First-principles data

formula & space group & theory & result \\
\hline
Na3NpO4 & Fmmm & r²SCAN & root-mean-square displacement of Na along one axis at 298 K 0.138 angstrom; root-mean-square displacement of Np along one axis at 298 K 0.067 angstrom; root-mean-square displacement of O along one axis at 298 K 0.091 angstrom \\
Ba$_2$MnTe$_3$ & Pnma, orthorhombic & r2SCAN+rVV10 & root-mean-square displacement of Ba along one axis at 298 K 0.117 angstrom; root-mean-square displacement of Mn along one axis at 298 K 0.118 angstrom; root-mean-square displacement of Te along one axis at 298 K 0.114 angstrom \\
BaNiTeO$_6$ & P312, trigonal & r2SCAN+U & root-mean-square displacement of Ba along one axis at 298 K 0.090 angstrom; root-mean-square displacement of Ni along one axis at 298 K 0.066 angstrom; root-mean-square displacement of Te along one axis at 298 K 0.064 angstrom; root-mean-square displacement of O along one axis at 298 K 0.088 angstrom \\
LaAgO$_2$ & P6$_3$/mmc, hexagonal & r²SCAN & root-mean-square displacement of Ag along one axis at 298 K 0.140 angstrom; root-mean-square displacement of La along one axis at 298 K 0.096 angstrom; root-mean-square displacement of O along one axis at 298 K 0.102 angstrom \\
Bi$_2$TeSe$_2$ & R3m, rhombohedral & r2SCAN+rVV10 & root-mean-square displacement of Bi along one axis at 298 K 0.117 angstrom; root-mean-square displacement of Te along one axis at 298 K 0.111 angstrom; root-mean-square displacement of Se along one axis at 298 K 0.112 angstrom \\
AuCrSnSe$_3$ & Cmcm, orthorhombic & r²SCAN & root-mean-square displacement of Au along one axis at 298 K 0.127 angstrom; root-mean-square displacement of Cr along one axis at 298 K 0.099 angstrom; root-mean-square displacement of Sn along one axis at 298 K 0.127 angstrom; root-mean-square displacement of Se along one axis at 298 K 0.101 angstrom \\
ScCr$_6$Ge$_6$ & Amm2, orthorhombic & r²SCAN & root-mean-square displacement of Sc along one axis at 298 K 0.086 angstrom; root-mean-square displacement of Cr along one axis at 298 K 0.069 angstrom; root-mean-square displacement of Ge along one axis at 298 K 0.077 angstrom \\
Nb$_6$Co$_7$ μ phase & - & r²SCAN & root-mean-square displacement of Nb along one axis at 298 K 0.071 angstrom; root-mean-square displacement of Co along one axis at 298 K 0.067 angstrom \\
α-HgI2 & P42/nmc & r2SCAN+rVV10 & root-mean-square displacement of Hg along one axis at 298 K 0.213 angstrom; root-mean-square displacement of I along one axis at 298 K 0.203 angstrom \\
AgCu2TaSe4 & P-42m & r2SCAN+rVV10 & root-mean-square displacement of Ag along one axis at 298 K 0.152 angstrom; root-mean-square displacement of Cu along one axis at 298 K 0.129 angstrom; root-mean-square displacement of Ta along one axis at 298 K 0.090 angstrom; root-mean-square displacement of Se along one axis at 298 K 0.113 angstrom \\
inverse perovskite Sr$_3$GeO & Pnma, orthorhombic & r2SCAN+rVV10 & root-mean-square displacement of Sr along one axis at 298 K 0.110 angstrom; root-mean-square displacement of Ge along one axis at 298 K 0.108 angstrom; root-mean-square displacement of O along one axis at 298 K 0.091 angstrom \\
half-Heusler ErPtSb & - & r²SCAN & root-mean-square displacement of Er along one axis at 298 K 0.070 angstrom; root-mean-square displacement of Pt along one axis at 298 K 0.078 angstrom; root-mean-square displacement of Sb along one axis at 298 K 0.070 angstrom \\